Simulation summary

- BaCuTeO6 (P312): DFT-r2SCAN phonon cut-off frequency ν_max 698 cm-1, highest LO phonon frequency at Γ 696 cm-1, phonon band centre 355 cm-1, Debye temperature from the mean lattice vibrational frequency 680 K, largest frequency gap in the phonon band structure 60 cm-1, E_ZPE 65.9 meV per atom
- La5Pt2O12 (C2/m): DFT-r2SCAN (remark: may be too low, without LO-TO splitting) phonon cut-off frequency ν_max 639 cm-1
- Ca2InRhO6 (P21/c): DFT-r2SCAN (remark: may be too low, without LO-TO splitting) phonon cut-off frequency ν_max 700 cm-1
- BiCu2F8 (I422): DFT-r2SCAN (remark: has imaginary modes; may be too low, without LO-TO splitting) phonon cut-off frequency ν_max 583 cm-1
- potassium cadmium trichloride (Pnma): r²SCAN+rVV10 phonon cut-off frequency ν_max 263 cm-1, highest LO phonon frequency at Γ 263 cm-1, phonon band centre 136 cm-1, Debye temperature from the mean lattice vibrational frequency 262 K, largest frequency gap in the phonon band structure 9 cm-1, E_ZPE 25.4 meV per atom
- Sr2P2TeO9 (P-1): DFT-r2SCAN phonon cut-off frequency ν_max 1189 cm-1, highest LO phonon frequency at Γ 1179 cm-1, phonon band centre 432 cm-1, Debye temperature from the mean lattice vibrational frequency 830 K, largest frequency gap in the phonon band structure 168 cm-1, E_ZPE 80.4 meV per atom
- AgAlGeSe4 (I-4): r²SCAN+rVV10 phonon cut-off frequency ν_max 374 cm-1, highest LO phonon frequency at Γ 374 cm-1, phonon band centre 169 cm-1, Debye temperature from the mean lattice vibrational frequency 323 K, largest frequency gap in the phonon band structure 63 cm-1, E_ZPE 31.3 meV per atom
- K2ZnGe2O6 (C222_1): DFT-r2SCAN phonon cut-off frequency ν_max 870 cm-1, highest LO phonon frequency at Γ 870 cm-1, phonon band centre 334 cm-1, Debye temperature from the mean lattice vibrational frequency 641 K, largest frequency gap in the phonon band structure 104 cm-1, E_ZPE 62.2 meV per atom
- SmTiO3 (Pnma): r²SCAN+U phonon cut-off frequency ν_max 657 cm-1, highest LO phonon frequency at Γ 656 cm-1, phonon band centre 326 cm-1, Debye temperature from the mean lattice vibrational frequency 626 K, largest frequency gap in the phonon band structure 56 cm-1, E_ZPE 60.7 meV per atom
- Zn3GaRhO6 (R3m): DFT-r2SCAN phonon cut-off frequency ν_max 718 cm-1, highest LO phonon frequency at Γ 673 cm-1, phonon band centre 359 cm-1, Debye temperature from the mean lattice vibrational frequency 688 K, largest frequency gap in the phonon band structure 0 cm-1, E_ZPE 66.7 meV per atom
- LiZrSe2 (P-3m1): DFT-r2SCAN phonon cut-off frequency ν_max 321 cm-1, phonon band centre 168 cm-1, Debye temperature from the mean lattice vibrational frequency 323 K, largest frequency gap in the phonon band structure 9 cm-1, E_ZPE 31.3 meV per atom, specific isochoric heat capacity cv at T = 298 K 0.366 kJ/(kg K)
- Ag2ZnSiS4 (Pc): DFT-r2SCAN phonon cut-off frequency ν_max 534 cm-1, highest LO phonon frequency at Γ 534 cm-1, phonon band centre 216 cm-1, Debye temperature from the mean lattice vibrational frequency 414 K, largest frequency gap in the phonon band structure 85 cm-1, E_ZPE 40.1 meV per atom
- PbBiO(PO4) (P-1): DFT-r2SCAN phonon cut-off frequency ν_max 1080 cm-1, highest LO phonon frequency at Γ 1080 cm-1, phonon band centre 376 cm-1, Debye temperature from the mean lattice vibrational frequency 722 K, largest frequency gap in the phonon band structure 338 cm-1, E_ZPE 70.0 meV per atom
- thulium trihydride (P-3c1): DFT-r2SCAN (remark: has imaginary modes; may be too low, without LO-TO splitting) phonon cut-off frequency ν_max 1478 cm-1
- NaEr(PO4)F (C2/m): DFT-r2SCAN phonon cut-off frequency ν_max 1182 cm-1, highest LO phonon frequency at Γ 1182 cm-1, phonon band centre 408 cm-1, Debye temperature from the mean lattice vibrational frequency 783 K, largest frequency gap in the phonon band structure 343 cm-1, E_ZPE 76.0 meV per atom
- lanthanum fluoride selenide (Pnma): r²SCAN+rVV10 phonon cut-off frequency ν_max 392 cm-1, phonon band centre 163 cm-1, Debye temperature from the mean lattice vibrational frequency 312 K, largest frequency gap in the phonon band structure 13 cm-1, E_ZPE 30.3 meV per atom, specific isochoric heat capacity cv at T = 298 K 0.296 kJ/(kg K)